Simulation summary

Crystal, Symmetry, System, Theory, Result
intermetallic V₈Au, #139, "(001) biaxial strain, ε = -2%", r²SCAN, minimum optical phonon frequency ω_min at the Γ point (imaginary modes negative) 127.6 cm-1
cobalt aluminum silicide Co₂AlSi₂, #164, "(0001) biaxial strain, ε = +1%", HSE, minimum optical phonon frequency ω_min at the Γ point (imaginary modes negative) 226.1 cm-1
HgGa4P4Se, R3m, -, PET-MAD-S 1.6 (machine-learned potential), "minimum optical phonon frequency ω_min at the Γ point (imaginary modes negative) 25.00 cm-1; isotropic average of the lattice thermal conductivity tensor at room temperature 6.184 W m-1 K-1; lattice thermal conductivity perpendicular to the c axis at room temperature 8.042 W m-1 K-1; c-axis lattice thermal conductivity at room temperature 2.467 W m-1 K-1; κl,avg (300 K, no isotope scattering) 6.356 W m-1 K-1"
intermetallic MgLa₂Ga₃, #123, -, HSE, minimum optical phonon frequency ω_min at the Γ point (imaginary modes negative) 59.55 cm-1
intermetallic Sc₂CuSn, #216, -, PET-MAD-S 1.6 (machine-learned potential), minimum optical phonon frequency ω_min at the Γ point (imaginary modes negative) 86.83 cm-1
HfSn₂SiO₈, #12, -, r²SCAN, minimum optical phonon frequency ω_min at the Γ point (imaginary modes negative) 70.60 cm-1
Nb₃HfC₂N₂, #156, -, GGA-PBEsol, minimum optical phonon frequency ω_min at the Γ point (imaginary modes negative) 73.40 cm-1; phonon-limited basal-plane resistivity at room temperature 40.58 μΩ-cm; phonon contribution to the c-axis resistivity at room temperature 53.08 μΩ-cm; dimensionless electron–phonon coupling λel-ph 0.517; electronic mean free path ℓ at room temperature 3.665 nm
Sn₂Si₃Se₆, #5, -, GGA-PBEsol, minimum optical phonon frequency ω_min at the Γ point (imaginary modes negative) -93.64 cm-1
yttrium scandium antimonide YScSb, #129, -, HSEsol, minimum optical phonon frequency ω_min at the Γ point (imaginary modes negative) 88.81 cm-1
intermetallic Ni₂AuGa, #123, -, GGA-PBEsol, minimum optical phonon frequency ω_min at the Γ point (imaginary modes negative) 102.3 cm-1
TaRbSCl₄, #5, "+2% biaxial strain parallel to (010), zero out-of-plane strain", GGA-PBEsol, "minimum optical phonon frequency ω_min at the Γ point (imaginary modes negative) 22.63 cm-1; orientationally averaged electronic relative permittivity εr,∞ 3.619; n_avg (long-wavelength limit, mean over directions) 1.902"
AlIn₃P₃N, #25, -, MACE-MPA-0 (machine-learned potential), minimum optical phonon frequency ω_min at the Γ point (imaginary modes negative) 59.08 cm-1
magnesium yttrium silicide Mg₂YSi₂, #123, "+1.6% biaxial strain parallel to (001), zero out-of-plane strain", GGA-PBEsol, minimum optical phonon frequency ω_min at the Γ point (imaginary modes negative) 135.8 cm-1
KSeO₂F, #11, "ε_[100] = -0.8%, uniaxial", HSE, minimum optical phonon frequency ω_min at the Γ point (imaginary modes negative) 43.47 cm-1
PbBrI, #11, "+2% biaxial strain parallel to (100), zero out-of-plane strain", r²SCAN+rVV10, minimum optical phonon frequency ω_min at the Γ point (imaginary modes negative) 14.85 cm-1
Sr₂SH₂, #139, fixed Ba₂SH₂ cell, HSE, minimum optical phonon frequency ω_min at the Γ point (imaginary modes negative) -30.38 cm-1
Hg₂Mg₂Se₃Te, #160, "(11-20) biaxial strain, ε = +2%", MACE-MPA-0 (machine-learned potential), minimum optical phonon frequency ω_min at the Γ point (imaginary modes negative) 21.18 cm-1
WNbSiP, #44, -, GGA-PBEsol, minimum optical phonon frequency ω_min at the Γ point (imaginary modes negative) 165.8 cm-1
Zr4NiCu, P4/mmm, -, r²SCAN, minimum optical phonon frequency ω_min at the Γ point (imaginary modes negative) 68.80 cm-1
ordered Ta₀.₇₅Nb₀.₂₅Cr₂, #115, -, PET-OMat-S (machine-learned potential), minimum optical phonon frequency ω_min at the Γ point (imaginary modes negative) 109.2 cm-1
TlLi₂PO₄, #121, "ε_[100] = -1.5%, uniaxial", GGA-PBEsol, minimum optical phonon frequency ω_min at the Γ point (imaginary modes negative) 65.11 cm-1
intermetallic VRh₇, #187, -, SevenNet-l3i5 (machine-learned potential), minimum optical phonon frequency ω_min at the Γ point (imaginary modes negative) 53.56 cm-1
HfCuGa2, P4/mmm, -, HSE, minimum optical phonon frequency ω_min at the Γ point (imaginary modes negative) 93.05 cm-1
rubidium indium selenide RbInSe, #63, "uniaxial [010] strain of +2%, laterally clamped", GGA-PBEsol, minimum optical phonon frequency ω_min at the Γ point (imaginary modes negative) 42.43 cm-1